Calculated properties

Q: What does PET-OMAD-S (machine-learned potential) give for InTl (R3̄m)?
A: The unit cell volume (hexagonal axes) is 162.5 Å³ and the number of atoms in the cell is 6.

Task: estimate the DFT-PBEsol result for MnCoAl2 (P4/mmm).
Answer: cell volume (Z = 1) 47.07 Å³

Q: What does r2SCAN+D3(BJ) give for hexagonal Y₂O₃ (P3̄m1)?
A: The volume of the conventional unit cell (5 atoms) is 67.01 Å³.

Task: estimate the r2SCANh result for Lu₃Ta₂O₁₀H (Pc).
Answer: unit cell volume (32 atoms) 368.0 Å³

Task: estimate the DFT-r2SCAN result for MgLaGe₂ (I4₁/amd).
Answer: unit cell volume (Z = 8) 733.1 Å³

Q: What does DFT-PBEsol give for Al₃Co₄Nb₂ (P3̄m1)?
A: The volume of the conventional unit cell is 117.3 Å³ and the number of formula units Z is 1.

Q: What does rSCAN give for Sc₂TeSe (P4/mmm)?
A: The conventional cell volume is 92.38 Å³ and the number of atoms in the cell is 4.

Task: estimate the MACE-MPA-0 (machine-learned potential) result for Ga₉Cd₂ZnLa₃ (F222).
Answer: unit cell volume 1279 Å³ and number of formula units Z 4